First-principles data

## ordered Co₂Si₀.₅Ge₀.₅ (space group P2₁/m, No. 11)
PBEsol results
cell volume: 128.0 Å³
number of atoms in the cell: 12

## ordered K₀.₅Li₀.₅BeF₃ (space group I4, No. 79)
r2SCAN results
unit cell volume (80 atoms): 1142 Å³

## Fe₈Li₃ZnGe₄ (space group I4/mmm, No. 139)
r2SCAN results
remark: doubtful: it relaxed to a cell whose proportions differ from the given one's by over 8%
conventional cell volume: 461.1 Å³
number of formula units Z: 2

## Tl4SnS3 (space group P21/c)
r2SCAN+rVV10 results
cell volume: 881.0 Å³
number of atoms in the cell: 32

## Heusler TiRu2Sn (space group Fm-3m)
r2SCAN+SOC results
volume of the conventional unit cell (Z = 4): 244.4 Å³
volume per atom: 15.27 Å³

## Cu3Sn (space group P63/mmc)
r2SCAN results
cell volume: 112.5 Å³
number of formula units Z: 2

## Y₂PtN₂ (space group I4/mmm, No. 139)
PBEsol results
unit cell volume (Z = 2): 146.5 Å³

## WNbZrSnS₈ (space group P1̄, No. 2)
SevenNet-l3i5 (machine-learned potential) results
unit cell volume (12 atoms): 267.4 Å³

## Mg₃SiTe (space group Pmmm, No. 47)
LDA results
unit cell volume: 129.1 Å³
number of formula units Z: 1

## YSb₂O₄Cl (space group P4/mmm, No. 123)
r2SCAN results
conventional cell volume (Z = 1): 125.1 Å³

## Ag₂MnCr₂S₆ (space group C2/m, No. 12)
HSE06 results
unit cell volume (22 atoms): 459.6 Å³
volume per atom: 20.89 Å³

## Pb₄ZnSe₄Te (space group P3m1, No. 156)
GFN1-xTB (tight binding) results
unit cell volume: 270.5 Å³
number of atoms in the cell: 10
volume per atom: 27.05 Å³